P63/mmc Li3As(0001) on Fm-3m ZrO2(111) was studied in r²SCAN+rVV10, where its W_sep equals 0.61 J m⁻², its shortest film–substrate distance equals 2.01 Å and its interface dipole potential step ΔV equals -0.47 eV.

orthorhombic BiCrTaO6 (Cmm2, No. 35) was studied in r²SCAN+U, where its B/G equals 2.23, its longitudinal sound velocity equals 6.14 km/s, its sound velocity vT (shear mode) equals 3.25 km/s, its average sound speed v_avg equals 3.64 km/s, its Debye temperature TD equals 470 K and its minimum lattice thermal conductivity equals 1.3 W/(m K).

Within DFT-HSE06, tetragonal Sr2Ag4ZnGe3 (P-4m2, No. 115) is found to have a V/N of 22 A^3/atom.

Within r²SCAN with HSE06 band edges, a N-on-Al antisite in monoclinic ordered Ga0.25Al0.75N (Pm, No. 6) (site 1b, x/a = 1.0, y/b = 0.5, z/c = 0.5) is found to have a photoluminescence linewidth at 300 K for recombination of a conduction-band electron with the defect in charge state +1 of 0.60 eV.

monoclinic Ba2CaSnTe4 (P2/m, No. 10) was studied in r²SCAN + spin-orbit coupling, where its ni at 900 K equals 5.2e+15 per cm³.

Within r²SCAN+rVV10, tetragonal AgInGeSe4 (I-4, No. 82) is found to have a vibrational free energy at 50 K of 25 meV per atom, a vibrational free energy at 100 K of 19 meV per atom, a vibrational free energy at 200 K of -6 meV per atom, a vibrational free energy at 298 K of -43 meV per atom, a vibrational free energy at 600 K of -197 meV per atom and a vibrational free energy at 1000 K of -462 meV per atom.

rhombohedral Sr3LaRhO6 (R-3c, No. 167) (evaluated at temperature T = 600 K) was studied in DFT-r2SCAN, where its lattice contribution to the thermal conductivity equals 2.0 W/(m K), its lattice thermal conductivity without isotope scattering equals 2.0 W/(m K), its polycrystalline lattice thermal conductivity (100 nm grain size) equals 1.8 W/(m K), its lattice contribution to the thermal diffusivity equals 0.75 mm²/s, its heat capacity at constant volume (Cv) equals 2.67 MJ/(m³ K) and its heat-capacity-weighted anharmonic linewidth (% of frequency) equals 4.9.

Within r²SCAN with HSE06 band edges, Cl on O's site in AlV3O9 (C2/c) (site 8f at 0.17 0.04 0.85, in the growth that favours it most) (remark: further charges may be stable) is found to have a formation energy in the +1 charge state with the Fermi level at the valence band maximum of -1.34 eV and a formation energy in the 0 charge state with the Fermi level at the valence band maximum of 1.30 eV.

Within DFT-r2SCAN, tetragonal ScIn(PO4)2 (I-4m2, No. 119) (evaluated at temperature T = 600 K) is found to have a 3rd-order/2nd-order force ratio in percent for thermal displacements with classical statistics of 18, a four-phonon scattering as a percentage of all scattering of heat-carrying phonons of 11 and a Wigner coherence term as a percentage of total κL of 13.

monoclinic TaIrSi (P2_1/m, No. 11) was studied in DFT-r2SCAN, where its density of states at the Fermi level with spin-orbit coupling equals 0.29 per eV per atom and its spin-orbit-corrected cohesive energy E_coh equals 7.01 eV per atom.

Within r²SCAN+rVV10, IrVTe4 (Cm) is found to have a DOS(EF) of 0.49 per eV per atom.

tetragonal Na3AuI2 (I4/mmm, No. 139) was studied in DFT-HSE06, where its calculated minimum vertical band gap equals 3.416 eV, its hole eff. mass (directional harmonic avg.) equals 1.128 m_0, its G_Hill equals 8.55 GPa, its Hill-averaged Young's modulus equals 21.74 GPa, its elastic tensor component C11 equals 27.14 GPa and its elastic tensor component C12 equals 13.82 GPa.

orthorhombic Sr4TiRuO8 (Cmmm, No. 65) was studied in DFT-r2SCAN, where its a-axis lattice constant equals 5.560 Å, its lattice constant b equals 12.49 Å, its cell length c equals 5.558 Å, its theoretical density equals 5.397 g/cm³ and its mean distance to the closest neighbouring atom equals 2.109 Å.

A disordered solid solution of GexCr1−xTe (x = 0.933) (R3m, No. 160) was studied in r²SCAN+rVV10, where its formation energy per atom equals -0.1 eV per atom.

Within r²SCAN+U, monoclinic Cs2Ca2NpO6 (C2/m, No. 12) is found to have a μ_0M_s of 0.054 T.

Within DFT-r2SCAN, tetragonal ordered CsCd0.5Zn0.5F3 (P4/mmm, No. 123) (33% unlike-species pairs, P4/mmm ordering) is found to have a V/N of 17 A^3/atom.

An Au substitutional on Mg (site 2 of 3) in rhombohedral Mg3MoO6 (R3, No. 146) (doped with 4.76% gold) was studied in DFT-PBEsol, where its calculated widest band gap in the vicinity of the Fermi level equals 1.068 eV and its calculated E_gap (HOMO-LUMO) equals 0.000 eV.

Ca2SiS4 (Pnma) was studied in DFT-r2SCAN, where its frequency of the most intense IR-active phonon equals 531 1/cm, its infrared intensity IIR of the strongest IR-active phonon equals 550 km/mol, its sum of infrared (IR) band intensities equals 2972 km/mol and its largest ωLO among the polar modes equals 575 1/cm.

Pd6CoPtNi4 (Amm2) was studied in PET-OMat-S (machine-learned potential), where its G_Hill equals 67.62 GPa, its Hill-averaged Young's modulus equals 179.4 GPa, its Poisson's ratio (Voigt–Reuss–Hill average) equals 0.326, its longitudinal sound velocity vl (polycrystalline) equals 4.780 km/s, its transverse acoustic velocity vT in polycrystalline form equals 2.428 km/s and its Debye temperature from elastic wave velocities equals 339.4 K.

Within DFT-r2SCAN, C40 NbSi2 (P6222) (at 300 K) is found to have a frequency ω at which the normalized cumulative κL reaches 50% of 119 1/cm and a frequency ω at which the normalized cumulative κL reaches 90% of 223 1/cm.

rhombohedral K3Tl3CoO8 (R-3m, No. 166) was studied in DFT-r2SCAN, where its valence-band hole effective mass within the ab plane equals 1.9 m_0 and its c-axis hole effective mass equals 9.9 m_0.

Within DFT-PBEsol, trigonal SrZrV2O8 (P-3m1, No. 164) (remark: without LO-TO splitting) is found to have an ω_max(Γ) of 970 1/cm.

Within SevenNet-0 (machine-learned potential), monoclinic PbCO2Cl (C2/m, No. 12) is found to have a V/N of 17 A^3/atom.

Within HLE16, hexagonal NaAgSe (P6_3/mmc, No. 194) is found to have a hole eff. mass (directional harmonic avg.) of 0.331 m_0.